Calculated properties

When Si28BC31P4 (P-43m, no. 215) is calculated with r2SCAN, the net magnetic moment μ is 0.00 μB/atom.
We ran r2SCAN on PtSn2O6 (P42/mnm) and found that its net magnetic moment μ is 0.00 μB/atom.
When Ni4Ag (C2/m) is calculated with HSEsol, the net magnetic moment μ is 0.68 μB/atom.
We ran HSE06 on alpha-tellurium dioxide and found that its net magnetic moment μ is 0.00 μB/atom.